Calculated properties

| compound | symmetry | case | method | result |
|---|---|---|---|---|
| Bi2FeHfO6 | P21/c | - | r²SCAN+U | number of electrons in occupied 5d states per Hf atom 1.7; occupied Hf 5d band center relative to the valence band maximum -4.58 eV; number of electrons in occupied 2p states per O atom 5.0; occupied O 2p band center relative to the valence band maximum -3.57 eV |
| Ca6Al2Bi | Immm | - | r²SCAN | imaginary part of the interband dielectric function at 3 eV 6.4; imaginary part of the interband dielectric function at 5 eV 4.7 |
| Cr2AgS4 | Fd-3m | up-up-down-down spin configuration | PBEsol | total magnetic moment per atom 0.00 μB per atom |
| LiZn2Ge | Fm-3m | - | r²SCAN | cell volume per atom 15.5 A^3/atom |